Computed values

When indium phosphide/In0.75Al0.25As0.3125P0.6875 on InP(001) is calculated with HSE06+SOC, the CBO (second layer relative to the first layer) is 0.184 eV, the VBO (first layer relative to the second layer) is -0.063 eV, the computed band gap E_g of the first layer is 1.384 eV and the computed band gap E_g of the second layer is 1.506 eV.
We ran HSE06+SOC on In0.5Al0.5As/In0.625Al0.375As0.8125P0.1875 on InP(001) and found that its CBO (second layer relative to the first layer) is -0.095 eV, its VBO (first layer relative to the second layer) is -0.008 eV, its computed band gap E_g of the first layer is 1.429 eV and its computed band gap E_g of the second layer is 1.326 eV.
We ran HSE06+SOC on gallium antimonide/Ga0.5625In0.4375Sb on GaSb(001) and found that its CBO (second layer relative to the first layer) is -0.123 eV, its VBO (first layer relative to the second layer) is -0.140 eV, its computed band gap E_g of the first layer is 0.589 eV and its computed band gap E_g of the second layer is 0.326 eV.
We ran HSE06+SOC on Al0.5625Ga0.4375As0.625P0.0625Sb0.3125/Hg0.125Mg0.875S0.125Se0.875 on Hg0.4375Cd0.5625S(110) (remark: this method failed a lab check: barrier for electrons) and found that its CBO (second layer relative to the first layer) is -0.326 eV.
We ran HSE06+SOC on gallium arsenide/In0.5625Al0.0625Ga0.375P on GaAs(001) and found that its CBO (second layer relative to the first layer) is 0.143 eV, its VBO (first layer relative to the second layer) is 0.464 eV, its computed band gap E_g of the first layer is 1.304 eV and its computed band gap E_g of the second layer is 1.912 eV.
We ran HSE06+SOC on Al0.875Ga0.125As0.625P0.375/Ga0.875In0.125As on GaAs(001) and found that its CBO (second layer relative to the first layer) is -0.147 eV, its VBO (first layer relative to the second layer) is -0.683 eV, its computed band gap E_g of the first layer is 1.920 eV and its computed band gap E_g of the second layer is 1.089 eV.
When In0.875Al0.125As0.0625P0.9375/In0.625Al0.375As0.625P0.375 on InP(001) is calculated with HSE06+SOC, the CBO (second layer relative to the first layer) is 0.077 eV, the VBO (first layer relative to the second layer) is -0.120 eV, the computed band gap E_g of the first layer is 1.514 eV and the computed band gap E_g of the second layer is 1.472 eV.
We ran a dielectric-dependent hybrid+SOC on strontium stannate/bismuth scandate on SrSnO3(001) (remark: this method failed a lab check: barrier for electrons) and found that its CBO (second layer relative to the first layer) is 0.547 eV.
We ran a dielectric-dependent hybrid+SOC on SrZr0.5Sn0.5O3/PbSnO3 on LaLuO3(001) (remark: this method failed a lab check: barrier for electrons) and found that its CBO (second layer relative to the first layer) is -2.374 eV.
We ran HSE06+SOC on InP/GaAs0.75Sb0.25 on InP(110) and found that its CBO (second layer relative to the first layer) is -0.151 eV, its VBO (first layer relative to the second layer) is -0.733 eV, its computed band gap E_g of the first layer is 1.384 eV and its computed band gap E_g of the second layer is 0.501 eV.
When β-AlGa0.75In0.25O3/β-Ga1.75Al0.25O3 on β-Ga2O3(010) is calculated with a dielectric-dependent hybrid+SOC, the CBO (second layer relative to the first layer) is -0.361 eV, the computed band gap E_g of the first layer is 5.733 eV and the computed band gap E_g of the second layer is 5.240 eV.
We ran HSE06+SOC on AlSb0.125As0.875/In0.0625Al0.375Ga0.5625As on InP(001) and found that its CBO (second layer relative to the first layer) is -0.118 eV, its VBO (first layer relative to the second layer) is -0.209 eV, its computed band gap E_g of the first layer is 1.537 eV and its computed band gap E_g of the second layer is 1.210 eV.
We ran HSE06+SOC on In0.4375Ga0.5625As0.375Sb0.625/In0.25Al0.75As on In0.625Al0.375As(001) and found that its CBO (second layer relative to the first layer) is 0.444 eV, its VBO (first layer relative to the second layer) is 0.912 eV, its computed band gap E_g of the first layer is 0.328 eV and its computed band gap E_g of the second layer is 1.68 eV.
When Ba0.5Pb0.5Ti0.5Ge0.5O3/BaGe0.5Sn0.5O3 on BaGe0.5Sn0.5O3(001) is calculated with a dielectric-dependent hybrid+SOC (remark: this method failed a lab check: barrier for electrons), the CBO (second layer relative to the first layer) is -2.191 eV.
We ran HSE06+SOC on Cd0.4375Mg0.5625S0.8125Te0.1875/Cd0.6875Hg0.3125S on InP(001) and found that its CBO (second layer relative to the first layer) is -1.000 eV, its VBO (first layer relative to the second layer) is 0.008 eV, its computed band gap E_g of the first layer is 2.466 eV and its computed band gap E_g of the second layer is 1.474 eV.
When GaSb0.0625As0.9375/Al0.9375Ga0.0625As0.8125Sb0.1875 on GaAs(001) is calculated with HSE06+SOC, the CBO (second layer relative to the first layer) is 0.074 eV, the VBO (first layer relative to the second layer) is 0.297 eV, the computed band gap E_g of the first layer is 1.133 eV and the computed band gap E_g of the second layer is 1.505 eV.